Computed values

Calculations on NbOCl₃·H₂O in P2₁/m with PBE0 yield a conventional cell volume (Z = 2) of 337.6 Å³. With PET-OMAD-S (machine-learned potential), we obtain for MgCl₂ in Fm3̄m a conventional cell volume (Z = 4) of 247.9 Å³. Calculations on Si₄H₉Cl₅ in P1 with r2SCAN+D4 yield a conventional cell volume (18 atoms) of 343.6 Å³ and a volume per atom of 19.09 Å³. Calculations on Mg₂Zn₂S₃Se in P3m1 with PET-OMat-S (machine-learned potential) yield a conventional cell volume of 180.1 Å³, a number of formula units Z of 1 and a volume per atom of 22.51 Å³. With r2SCAN+rVV10, we obtain for Mn3Si in Pm-3m a conventional cell volume (Z = 1) of 47.50 Å³ and a volume per atom of 11.88 Å³. Calculations on LaSn₄ in Cmcm with DFT-PBEsol yield a conventional cell volume of 538.1 Å³ and a number of atoms in the cell of 20. Calculations on CoPdB in Fmmm with PET-OMat-S (machine-learned potential) yield a conventional cell volume of 251.2 Å³ and a number of formula units Z of 8. With r2SCAN+rVV10, we obtain for Li₄MnGaAs₃ in Pmmn a conventional cell volume of 317.9 Å³, a number of formula units Z of 2 and a volume per atom of 17.66 Å³.